First-principles data

Compound	Symmetry	Case	Theory	Remark	Result
Sn<sub>2</sub>TeSe<sub>6</sub>	C2/m, monoclinic	interstitial tellurium (Te<sub>i</sub>), in the growth that favours it most	r2SCAN+rVV10 with HSE06 band edges	further charges may be stable	formation energy E<sub>f</sub> of the defect with charge +4 for a Fermi level at the top of the valence band -0.23 eV
La<sub>2</sub>O<sub>2</sub>(CO<sub>3</sub>)	C2/c, monoclinic	-	r2SCAN meta-GGA	-	vibrational Helmholtz free energy at 50 K 80 meV per atom; vibrational Helmholtz free energy at 100 K 79 meV per atom; vibrational Helmholtz free energy at 200 K 68 meV per atom; vibrational Helmholtz free energy at 298 K 50 meV per atom; vibrational Helmholtz free energy at 600 K -40 meV per atom; vibrational Helmholtz free energy at 1000 K -211 meV per atom
Ta<sub>7</sub>W	Cmmm, orthorhombic	-	PET-MAD-S 1.6 (machine-learned potential)	-	bulk elastic modulus 145 GPa
C<sub>18</sub>H<sub>10</sub>F<sub>3</sub>NO<sub>6</sub>S<sub>4</sub>	P-1, triclinic	at 3 GPa	optPBE-vdW	-	calculated direct gap E<sub>g</sub>,dir 0.912 eV